Calculated properties

Crystal & Space group & Case & Method & Result & experimental value \\
\hline
Tl$_2$Np$_2$ZrSe$_6$ & C2/m & - & r2SCAN+rVV10 & net magnetic moment μ 0.73 μ_B/atom & - \\
MgPd9Sn2 & P4/mmm & - & DFT-r2SCAN & interband contribution to ε$_2$ at 3 eV 11; interband contribution to ε$_2$ at 5 eV 5.8 & - \\
ScPd$_7$Sb$_2$ & I4/mmm & - & DFT-r2SCAN & Sc 3d PDOS at E$_F$ (states/eV/Sc atom) 0.33; Pd 4d PDOS at E$_F$ (states/eV/Pd atom) 0.13; Sb 5s PDOS at E$_F$ (states/eV/Sb atom) 0.033; Sb 5p PDOS at E$_F$ (states/eV/Sb atom) 0.44 & - \\
BeTe(110)/AlGaAs$_2$(100) [zincblende (110)] junction, fit 3 & - & - & r2SCAN+rVV10 & work of separation W$_{sep}$ 0.56 J/m^2; shortest interatomic distance across the interface 2.25 Å; interface dipole Δ -0.12 eV & - \\
ordered Hf$_{0.75}$Ti$_{0.25}$P & P2/c & - & DFT-r2SCAN & D$_{calc}$ 8.508 g/cm³; mean nearest-neighbour distance 2.558 Å; a 6.327 Å; b 7.307 Å; unit-cell edge length c 6.337 Å; ∠(a, c) of the conventional cell 109.6 ° & - \\
zinc-blende CdTe & - & migration of the Br interstitial, singly negative & DFT-r2SCAN & migration barrier in all three dimensions 0.73 eV & - \\
S & P3$_2$21 & - & r2SCAN+rVV10 & shear modulus of elasticity 11.0 GPa; E 27.6 GPa; Poisson ratio (ν) 0.25; D$_{calc}$ 2.24 g/cm³; bulk modulus under hydrostatic loading 12.9 GPa; A^U 7.4 & S (Fddd): Young's modulus 19.5 GPa; S (amorphous, glassy): Poisson's ratio 0.379 (273 K); S (orthorhombic, Fddd): shear modulus 5.3 GPa (single crystal, 298 K, isotropic average), bulk modulus 7.7 GPa; S (rhombic α, Fddd): density 2.07 g/cm³ (293 K) \\
La$_8$As$_4$PS$_3$ & R-3m & - & DFT-r2SCAN & free-carrier plasma frequency 3.8 eV; RMS Fermi speed 0.69 ×10⁶ m/s; N(E$_F$) for both spins 0.33 per eV per atom; electron–phonon coupling constant λ 0.23; transport EPC parameter 0.27; median phonon energy weighted by α_tr²F(ω)/ω 16 meV & - \\